At the r2SCAN+rVV10 level, Br4 Cs2 K1 Rb1 (space group P2/m) shows an energy above hull of 30 meV/atom, a cohesive energy of 3.15 eV/atom and a density of 3.50 g/cm³. According to r2SCAN+rVV10, Br6 Se4 Th1 (space group P1̄) has a nearest neighbours (Se–Se) of 2.32 Å and a nearest neighbours (Th–Br) of 2.81 Å. According to PBEsol+DMFT, La1 Mn1 Ru1 Si2 (space group I4̄m2) has a largest lasting moment of a d shell in the paramagnet of 2.670 μB and a largest instantaneous moment of a d shell of 3.047 μB. At the PBE0 level, Al on Zr's site next to Y on Zr's site in monoclinic ZrO2 (space group P21/c) (remark: the host may rearrange around Al_Zr–Y_Zr(0)) shows a transition level above valence band (0/-2) of 1.91 eV. According to r2SCAN+rVV10, P-6m2 MoP(10-11) on Pm-3m Mg3NF3(100) has a shortest distance across of 2.27 Å and an interface dipole of 1.32 eV. According to HSE, Br6 Li1 Rb2 Rh1 (space group P3̄m1) has a lattice constant a of 7.460 Å, a lattice constant c of 6.521 Å, a density of 4.016 g/cm³, a mean distance to the nearest neighbour of 2.736 Å and a mean distance from Rb to its 9 nearest neighbours of 3.691 Å. According to HSE, CaGeF6 (space group Fm-3m) has a theoretical band gap of 8.8 eV. According to r²SCAN, Au2 O4 Pd1 (space group P4/ncc) (at 600 K) has a frequency below which heat is carried in 100 nm grains (50%) of 77 cm-1 and a frequency below which heat is carried in 100 nm grains (90%) of 168 cm-1.